Task: estimate the r2SCAN meta-GGA result for tetragonal intermetallic CoAl2 (#139).
Answer: lowest optical phonon at the zone centre (negative if imaginary) 243.8 cm⁻¹, mean linear thermal expansion coefficient at 300 K 10.23 10⁻⁶/K, mean Grüneisen parameter at 300 K 1.679, heat capacity at constant pressure at 300 K 66.54 J/(mol K) and entropy at 298.15 K 68.19 J/(mol K)

Q: What does r2SCAN meta-GGA give for amorphous Fe81P19 (remark: a learned potential made the glass)?
A: The vibrational entropy at 300 K is 3.40 k_B per atom and the zero-point energy is 39.8 meV/atom.

Task: estimate the r2SCAN meta-GGA result for cubic yttrium platinum boride (Y2Pt6B) (#225).
Answer: energy above hull 13 meV/atom, cohesive energy 6.43 eV/atom, states at Fermi level 0.89 per eV per atom, unenhanced Sommerfeld coefficient 18.90 mJ/(mol K²), density 15.34 g/cm³ and formation energy with spin-orbit coupling -0.994 eV/atom

Task: estimate the r2SCAN meta-GGA result for AlB2-type CrB2.
Answer: vibrational entropy (50 K) 0.6 J/(mol K), vibrational entropy (100 K) 4.8 J/(mol K), vibrational entropy (200 K) 19.5 J/(mol K), vibrational entropy (298 K) 35.1 J/(mol K), vibrational entropy (600 K) 74.7 J/(mol K) and vibrational entropy (1000 K) 109.5 J/(mol K)
Measurements on it find a standard entropy of 32.9 J/(mol K) (hexagonal, 298 K).

Task: estimate the r2SCAN+rVV10 result for ZrO2-TiO2 glass (40 mol% TiO2, balance ZrO2) (remark: a learned potential made the glass).
Answer: vibrational entropy at 300 K 2.15 k_B per atom and zero-point energy 71.3 meV/atom

Task: estimate the r2SCAN, harmonic, at constant volume result for tetragonal intermetallic MnFe8 (#139).
Answer: harmonic heat capacity at 298 K by r2SCAN 204.3 J/(mol K)

Task: estimate the PBEsol+DMFT result for Mo4Ag (I4/m).
Answer: electronic heat capacity coefficient γ 11.820 mJ/(mol K²)

Task: estimate the PBEsol+DMFT at 600 K with a fixed double counting result for tetragonal intermetallic Tm5Co2Ag (#140) (remark: 4f levels left out).
Answer: magnetic ions' share of the states at the poorer edge of the gap by DMFT, taken as 0 if there is no gap or a wide band sets it 0.00 % and electronic heat capacity coefficient by DMFT 17.6 mJ/(mol K²)

Task: estimate the PET-MAD, harmonic, on a structure that the potential relaxed and DFT didn't result for SnOS (I4/m).
Answer: ratio of the lowest phonon gap's upper edge to its lower (1 if there is no gap) by a learned potential 1.02, zero-point energy by a learned potential 52.9 meV per atom and vibrational entropy at 298 K by a learned potential 69.9 J/(mol K)

Task: estimate the r2SCAN meta-GGA result for amorphous Zr63N37 (remark: a learned potential made the glass; some cells are partly ordered).
Answer: states at Fermi level 0.50 per eV per atom and bare Sommerfeld coefficient 1.4 ×10⁻⁴ k_B/K per atom

Q: What does r2SCAN meta-GGA give for orthorhombic intermetallic VGaSn (#62)?
A: The energy above hull is 84 meV/atom, the cohesive energy is 3.71 eV/atom, the states at Fermi level is 0.38 per eV per atom, the unenhanced Sommerfeld coefficient is 2.70 mJ/(mol K²), the density is 6.96 g/cm³ and the formation energy with spin-orbit coupling is -0.116 eV/atom.

Q: What does r2SCAN with the coupling to phonons give for WC-type VN?
A: The Sommerfeld coefficient γ in r2SCAN, with any correction for spin-orbit coupling is 0.45 mJ/(mol K²).
As measured, VN (B1, Fm-3m) has a Sommerfeld coefficient of 8.6 mJ/(mol K²) (low-temperature specific heat).

Q: What does r2SCAN meta-GGA give for rhombohedral lithium platinum oxide (Li8PtO6) (#148)?
A: The vibrational entropy (50 K) is 6 J/(mol K), the vibrational entropy (100 K) is 33 J/(mol K), the vibrational entropy (200 K) is 120 J/(mol K), the vibrational entropy (298 K) is 212 J/(mol K), the vibrational entropy (600 K) is 428 J/(mol K) and the vibrational entropy (1000 K) is 608 J/(mol K).

Q: What does PBEsol+DMFT give for Y4PdAu2Zn (R-3m) (+2% uniaxial strain along [11-20])?
A: The electronic heat capacity coefficient γ is 9.888 mJ/(mol K²).

Q: What does r2SCAN+rVV10 give for hexagonal Pu3Br3F5 (#189)?
A: The energy above hull is 116 meV/atom, the cohesive energy is 5.01 eV/atom, the states at Fermi level is 0.84 per eV per atom, the unenhanced Sommerfeld coefficient is 21.8 mJ/(mol K²), the density is 6.62 g/cm³ and the formation energy with spin-orbit coupling is -3.138 eV/atom.

Task: estimate the r2SCAN meta-GGA result for tetragonal barium gold gallium silicide (BaAu2GaSi) (#129).
Answer: energy above hull 21 meV/atom, cohesive energy 3.84 eV/atom, states at Fermi level 0.46 per eV per atom, unenhanced Sommerfeld coefficient 5.50 mJ/(mol K²), density 9.53 g/cm³ and formation energy with spin-orbit coupling -0.577 eV/atom